DFT results

With r2SCAN+D3(BJ), we obtain for selenium disulphide [C2] (+1.5% uniaxial strain parallel to [010]) (remark: doubtful: two programs disagree under rev-vdW-DF2) a b of 4.401 Å.